Computed values

Formula & Symmetry & Functional & Result \\
\hline
orthorhombic RbMoF6 & Immm & r2SCAN+U & mean atoms-in-molecules (AIM) charge on Rb 0.95 e; mean atoms-in-molecules (AIM) charge on Mo 3.01 e; mean atoms-in-molecules (AIM) charge on F -0.66 e \\
monoclinic YSb3Se6 & P2_1/m & r2SCAN+rVV10 & mean atoms-in-molecules (AIM) charge on Y 1.94 e; mean atoms-in-molecules (AIM) charge on Sb 1.01 e; mean atoms-in-molecules (AIM) charge on Se -0.83 e \\
hexagonal Fe4ZnGaC2 & P-6m2 & r2SCAN & mean atoms-in-molecules (AIM) charge on Fe 0.58 e; mean atoms-in-molecules (AIM) charge on Zn 0.00 e; mean atoms-in-molecules (AIM) charge on Ga -0.03 e; mean atoms-in-molecules (AIM) charge on C -1.14 e \\
RhPt6Ga & Fmmm & r2SCAN & mean atoms-in-molecules (AIM) charge on Rh 0.14 e; mean atoms-in-molecules (AIM) charge on Pt -0.18 e; mean atoms-in-molecules (AIM) charge on Ga 0.96 e \\
monoclinic BaIn11Ga & C2/m & r2SCAN & mean atoms-in-molecules (AIM) charge on Ba 1.26 e; mean atoms-in-molecules (AIM) charge on In -0.09 e; mean atoms-in-molecules (AIM) charge on Ga -0.24 e \\
monoclinic Zn2AsPO7 & Cm & r2SCAN & mean atoms-in-molecules (AIM) charge on Zn 1.45 e; mean atoms-in-molecules (AIM) charge on As 2.90 e; mean atoms-in-molecules (AIM) charge on P 3.89 e; mean atoms-in-molecules (AIM) charge on O -1.39 e \\
K2Ce2MgSe6 & C2/m & r2SCAN+rVV10 & mean atoms-in-molecules (AIM) charge on K 0.81 e; mean atoms-in-molecules (AIM) charge on Ce 1.86 e; mean atoms-in-molecules (AIM) charge on Mg 1.69 e; mean atoms-in-molecules (AIM) charge on Se -1.17 e \\
orthorhombic Ca2HfS4 & Cmmm & r2SCAN & mean atoms-in-molecules (AIM) charge on Ca 1.53 e; mean atoms-in-molecules (AIM) charge on Hf 2.29 e; mean atoms-in-molecules (AIM) charge on S -1.33 e \\